EuVO2(SeO3)2 in P-1 / r2SCAN / VB effective density of states at room temperature 3.1e+20 cm⁻³ / spacing between the uppermost valence band and the next one of like spin 0.01 eV / depth of the opposite-spin valence-band top below the VBM 0.17 eV
PbPuV2O8 in C2/m / r2SCAN / VB effective density of states at room temperature 5.3e+20 cm⁻³ / spacing between the uppermost valence band and the next one of like spin 0.18 eV / depth of the opposite-spin valence-band top below the VBM 0.88 eV
LiCrF4 in I41md / r²SCAN+U / VB effective density of states at room temperature 2.6e+21 cm⁻³ / spacing between the uppermost valence band and the next one of like spin 0.00 eV / depth of the opposite-spin valence-band top below the VBM 1.76 eV
PbZnMnF6 in P-31c / r²SCAN+U / VB effective density of states at room temperature 1.5e+20 cm⁻³ / spacing between the uppermost valence band and the next one of like spin 0.02 eV / depth of the opposite-spin valence-band top below the VBM 1.32 eV
V(PO4)(OH) in C2/c / r²SCAN+U / VB effective density of states at room temperature 1.6e+21 cm⁻³ / spacing between the uppermost valence band and the next one of like spin 0.04 eV / depth of the opposite-spin valence-band top below the VBM 0.76 eV
SrBiMnFeO6 in R3 / r²SCAN+U / VB effective density of states at room temperature 1.4e+20 cm⁻³ / spacing between the uppermost valence band and the next one of like spin 0.07 eV / depth of the opposite-spin valence-band top below the VBM 0.27 eV
YbFeTeO6 in P-31c / r²SCAN+U / VB effective density of states at room temperature 1.8e+20 cm⁻³ / spacing between the uppermost valence band and the next one of like spin 0.00 eV / depth of the opposite-spin valence-band top below the VBM 0.61 eV
Tl2CoMnCl6 in P-1 / r²SCAN+U / VB effective density of states at room temperature 5.4e+20 cm⁻³ / spacing between the uppermost valence band and the next one of like spin 0.00 eV / depth of the opposite-spin valence-band top below the VBM 0.20 eV